DFT results

crystal; symmetry; method; result
monoclinic Eu(HF)(BF4)2F; P2_1/m; r2SCAN; "nearest-neighbour H–F distance 0.96 Å; nearest-neighbour B–F distance 1.35 Å; nearest-neighbour Eu–F distance 2.20 Å"
cubic Sr6UO8; Fm-3m; r2SCAN+U; "nearest-neighbour U–O distance 2.26 Å; nearest-neighbour Sr–O distance 2.57 Å"
orthorhombic Cu14AuGe; Amm2; r2SCAN; "closest Cu–Cu contact distance 2.50 Å; nearest-neighbour Cu–Au distance 2.57 Å; nearest-neighbour Cu–Ge distance 2.57 Å"
NiPdGe2; Pmc21; r2SCAN; "nearest-neighbour Ni–Ge distance 2.37 Å; nearest-neighbour Pd–Ge distance 2.46 Å"
monoclinic Cs2Ca3(SO4)4; P2_1/c; r2SCAN; "nearest-neighbour S–O distance 1.47 Å; nearest-neighbour Ca–O distance 2.28 Å; nearest-neighbour Cs–O distance 3.04 Å"
monoclinic MnNi6Zn3; P2_1/m; r2SCAN; "nearest-neighbour Ni–Zn distance 2.44 Å; closest Ni–Ni contact distance 2.46 Å; nearest-neighbour Mn–Ni distance 2.47 Å"
NaGa2PaBr8; P2/m; r2SCAN+rVV10; "nearest-neighbour Pa–Br distance 2.68 Å; nearest-neighbour Ga–Br distance 2.74 Å; nearest-neighbour Na–Br distance 2.95 Å"
monoclinic RbUO3I; P2_1/m; r2SCAN+rVV10; "nearest-neighbour U–O distance 1.81 Å; nearest-neighbour Rb–O distance 2.79 Å; nearest-neighbour O–I distance 3.26 Å"
h-YFeO3; P6_3/mmc; r2SCAN+U; "nearest-neighbour Fe–O distance 1.93 Å; nearest-neighbour Y–O distance 2.27 Å"
monoclinic Li3DyEr2Te6; C2/m; r2SCAN+rVV10; "nearest-neighbour Li–Te distance 3.01 Å; nearest-neighbour Er–Te distance 3.04 Å; nearest-neighbour Dy–Te distance 3.06 Å"
KTlB2Br8; R-3; r2SCAN+rVV10; "nearest-neighbour B–Br distance 2.00 Å; nearest-neighbour K–Br distance 3.31 Å; nearest-neighbour Tl–Br distance 3.47 Å"
monoclinic CrCoP2; P2_1/m; r2SCAN; "nearest-neighbour Co–P distance 2.26 Å; nearest-neighbour Cr–P distance 2.39 Å"
monoclinic TeSe2; C2; r2SCAN+rVV10; "closest Se–Se contact distance 2.43 Å; nearest-neighbour Te–Se distance 2.61 Å"
tetragonal Au6AlBi; P4/mmm; r2SCAN; "nearest-neighbour Au–Al distance 2.61 Å; closest Au–Au contact distance 2.74 Å; nearest-neighbour Au–Bi distance 3.11 Å"
hexagonal Ca7Cu3; P6_3mc; r2SCAN; nearest-neighbour Ca–Cu distance 2.95 Å
monoclinic TlAuPSe2S; C2/m; r2SCAN+rVV10; "nearest-neighbour P–S distance 1.99 Å; nearest-neighbour P–Se distance 2.22 Å; nearest-neighbour Au–Se distance 2.42 Å; nearest-neighbour Tl–S distance 3.13 Å"
rhombohedral BaCN2; -; r2SCAN; "nearest-neighbour C–N distance 1.23 Å; nearest-neighbour Ba–N distance 2.75 Å"
tetragonal CaIrGe2Si; I4mm; r2SCAN; "nearest-neighbour Ir–Si distance 2.28 Å; nearest-neighbour Ir–Ge distance 2.46 Å; nearest-neighbour Ca–Si distance 3.22 Å"
monoclinic Fr2Li3I5; C2/m; r2SCAN+rVV10; "nearest-neighbour Li–I distance 2.72 Å; nearest-neighbour Fr–I distance 3.85 Å"
monoclinic ordered Pt2Sn0.5Ge0.5; C2/c; r2SCAN; "nearest-neighbour Pt–Ge distance 2.45 Å; nearest-neighbour Pt–Sn distance 2.63 Å"
orthorhombic Ca3Mg4Ag4; Immm; r2SCAN; "nearest-neighbour Mg–Ag distance 2.79 Å; nearest-neighbour Ca–Ag distance 3.20 Å"
orthorhombic CaCu5In2; Immm; r2SCAN; "closest Cu–Cu contact distance 2.41 Å; nearest-neighbour Cu–In distance 2.63 Å; nearest-neighbour Ca–Cu distance 3.08 Å"
YHBr3; P2/c; r2SCAN+rVV10; "closest H–H contact distance 0.75 Å; nearest-neighbour Y–Br distance 2.75 Å"
triclinic RhIrSe6; P-1; r2SCAN; "closest Se–Se contact distance 2.41 Å; nearest-neighbour Rh–Se distance 2.45 Å; nearest-neighbour Ir–Se distance 2.48 Å"
rhombohedral Dy6TeO12; R-3; r2SCAN; "nearest-neighbour Te–O distance 1.95 Å; nearest-neighbour Dy–O distance 2.19 Å"
hexagonal ZrCo6Si6; P6/mmm; r2SCAN; "nearest-neighbour Co–Si distance 2.33 Å; closest Si–Si contact distance 2.33 Å; nearest-neighbour Zr–Si distance 2.57 Å"
monoclinic Sr6Bi3Sb; P2_1/c; r2SCAN+rVV10; "nearest-neighbour Sr–Sb distance 3.19 Å; nearest-neighbour Sr–Bi distance 3.24 Å"
monoclinic Rb3Ce2HfSe6; C2/m; r2SCAN+rVV10; "nearest-neighbour Hf–Se distance 2.74 Å; nearest-neighbour Ce–Se distance 2.99 Å; nearest-neighbour Rb–Se distance 3.34 Å"
hexagonal TbPtIn; P-62m; r2SCAN; "nearest-neighbour Pt–In distance 2.77 Å; nearest-neighbour Tb–Pt distance 3.02 Å"
tetragonal VFeZn; I4mm; r2SCAN; "nearest-neighbour V–Fe distance 2.51 Å; nearest-neighbour Fe–Zn distance 2.60 Å"
tetragonal Ba2Ag3Se2S2; I4/mmm; r2SCAN+rVV10; "nearest-neighbour Ag–S distance 2.40 Å; nearest-neighbour Ag–Se distance 2.78 Å; nearest-neighbour Ba–S distance 3.17 Å"
pyrochlore Mn2In2O7; -; r2SCAN+U; "nearest-neighbour Mn–O distance 1.89 Å; nearest-neighbour In–O distance 2.11 Å"